r2SCAN+U gives Rb2MnF5 (P4/mmm) a cell volume V (Z = 1) of 151.2 Å³ and a volume per atom of 18.90 Å³.